{"compound": "RhGeTe3", "space_group": "R-3", "method": "r²SCAN+rVV10 with HSE06 band edges", "p type limit above valence band [eV]": 0.26, "n type limit below conduction band [eV]": -0.01}
{"compound": "Cu2CdSnTe2S2", "space_group": "Fmm2", "method": "r²SCAN+rVV10 with HSE06 band edges", "p type limit above valence band [eV]": -0.10, "n type limit below conduction band [eV]": 0.15}